Computed values

Ag3PSe4 (space group Pmn21) | HSE06 with spin-orbit coupling where it matters | electron effective mass 0.21 m_0
V2Sn (space group I4/mmm) | r2SCAN | cell length a 3.254 Å | c 8.880 Å | mass per unit volume 7.793 g/cm^3 | avg. NN distance rNN 2.641 Å | minimum nearest-neighbour distance 2.567 Å
KLaO2 (space group R-3m) | r2SCAN | mass per unit volume 4.69 g/cm^3 | decomposition energy (negative if stable) -112 meV per atom | cohesive energy Ec 5.48 eV atom⁻¹ [experiment: density = 4.72 g/cm³ (α-NaFeO2 type, X-ray density)]
Co3Ni4Rh (space group C2/m) | r2SCAN | E_form 0.0 eV atom⁻¹
CdBeS2 (space group I-42d), Cd antisite on the S site | r2SCAN with HSE06 band edges | E(−/2−) - E_VBM 3.48 eV | E_CBM - E(−/2−) 0.05 eV
W2SnS4Se2 (space group P3m1) | r2SCAN | theoretical E_gap 0.0 eV
Sc5As4P (space group I4/m) | r2SCAN | unscreened Drude plasma energy 2.63 eV | first (lowest) plasmon energy 0.63 eV | transparency window width above the plasmon energy 0.00 eV | solar absorptance at zero transmittance 58 % | visible light transmission (VLT) through a 10 nm film 31 % | width of the hyperbolic region 0.00 eV
BaCu3PSe5 (space group P1) | r2SCAN | cell volume per atom 24 Å^3/atom
TiRh4Zn2Sn (space group P4/mmm) | r2SCAN | E_form -0.7 eV atom⁻¹
Cs4PbO3 (space group P21) | r2SCAN+rVV10 | ΔE_hull 26 meV per atom | cohesive energy Ec 3.20 eV atom⁻¹ | mass per unit volume 5.73 g/cm^3 | ΔHf (incl. SOC) -1.341 eV atom⁻¹
Ta2WTi (space group P4/mmm) | LDA | density of states N(E) averaged over approximately EF ± 0.4 eV 1.361 states/eV per atom
C15H11Cl2NOS (space group P-1) | r2SCAN+rVV10 | ΔE_hull 249 meV per atom | cohesive energy Ec 5.07 eV atom⁻¹ | mass per unit volume 1.63 g/cm^3